Calculated properties

Crystal, Space group, Case, Functional, Remark, Result
MgPSe2S, C2/m, holes, r2SCAN+SOC, -, Seebeck coefficient at 600 K (doping 1e+18 per cm³) 663 μV/K; Seebeck coefficient at 600 K (doping 1e+19 per cm³) 465 μV/K; Seebeck coefficient at 600 K (doping 1e+20 per cm³) 269 μV/K; Seebeck coefficient at 600 K (doping 1e+21 per cm³) 90 μV/K
rhombohedral ordered Sr₀.₅Ca₁.₅Zn₃Ga, No. 160, -, GGA-PBEsol, -, formation energy -0.3 eV/atom
trigonal Al1 Mg2 Y3, No. 164, -, r2SCAN+SOC, -, formation energy -0.3 eV/atom
tetragonal F1 K5 O16 Pr4 Si4, No. 82, -, r²SCAN, signs depend on the cell's orientation, piezoelectric strain coefficient (d14) 0.3 pC/N; piezoelectric strain coefficient (d15) 0.9 pC/N; piezoelectric strain coefficient (d31) -2.2 pC/N; piezoelectric strain coefficient (d36) -3.2 pC/N
cubic zirconia, No. 225, p-type carriers, HSE06+SOC, -, Seebeck coefficient at 900 K (doping 1e+18 per cm³) 773 μV/K; Seebeck coefficient at 900 K (doping 1e+19 per cm³) 575 μV/K; Seebeck coefficient at 900 K (doping 1e+20 per cm³) 378 μV/K; Seebeck coefficient at 900 K (doping 1e+21 per cm³) 191 μV/K
rhombohedral Ni1 Zn16 Zr2, No. 160, -, r²SCAN, -, volume 14 Å³/atom
monoclinic As2 Hg1 O8 Ti1, No. 12, -, r²SCAN, -, "electrons per atom (filled shells, Hg 5d) 9.8; band centre from the valence band top (filled shells, Hg 5d) -4.76 eV; electrons per atom (filled shells, Ti 3d) 1.9; band centre from the valence band top (filled shells, Ti 3d) -3.60 eV; electrons per atom (filled shells, As 4s) 0.5; band centre from the valence band top (filled shells, As 4s) -8.78 eV"
cubic Al16 Rh7 Sc6, No. 225, "(111) surface, 3 Sc termination above 3 Al and, on the other side, 3 Al termination above Rh₄Al₂", r²SCAN, -, mean surface energy 1.68 J/m²; mean tensile surface stress averaged over directions 1.9 N/m